* tetragonal LaPt₂In₂ (I4/mmm, no. 139): r²SCAN reflectance at a wavelength of 450 nm 45 %, reflectance at a wavelength of 550 nm 36 %, reflectance at a wavelength of 633 nm 50 %, reflectance at a wavelength of 650 nm 52 %
* L10 PtZn (P4/mmm, no. 123): r²SCAN reflectance at a wavelength of 450 nm 48 %, reflectance at a wavelength of 550 nm 56 %, reflectance at a wavelength of 633 nm 61 %, reflectance at a wavelength of 650 nm 62 %
* hexagonal Zr₅Ti (P6̄2m, no. 189): r²SCAN reflectance at a wavelength of 450 nm 63 %, reflectance at a wavelength of 550 nm 63 %, reflectance at a wavelength of 633 nm 61 %, reflectance at a wavelength of 650 nm 61 %
* cubic Zn₃Ga (Pm3̄m, no. 221): r²SCAN reflectance at a wavelength of 450 nm 87 %, reflectance at a wavelength of 550 nm 79 %, reflectance at a wavelength of 633 nm 84 %, reflectance at a wavelength of 650 nm 86 %
* tetragonal Y₂Cu₄P₅ (I4/mmm, no. 139): r²SCAN reflectance at a wavelength of 450 nm 36 %, reflectance at a wavelength of 550 nm 43 %, reflectance at a wavelength of 633 nm 46 %, reflectance at a wavelength of 650 nm 47 %
* TiRh2Cu (Pmmn): r²SCAN reflectance at a wavelength of 450 nm 61 %, reflectance at a wavelength of 550 nm 59 %, reflectance at a wavelength of 633 nm 52 %, reflectance at a wavelength of 650 nm 52 %
* rhombohedral CaLa₄Al₂ (R3̄m, no. 166): r²SCAN reflectance at a wavelength of 450 nm 60 %, reflectance at a wavelength of 550 nm 60 %, reflectance at a wavelength of 633 nm 60 %, reflectance at a wavelength of 650 nm 59 %
* orthorhombic VWIrPt (Pmmm, no. 47): r²SCAN reflectance at a wavelength of 450 nm 59 %, reflectance at a wavelength of 550 nm 61 %, reflectance at a wavelength of 633 nm 60 %, reflectance at a wavelength of 650 nm 60 %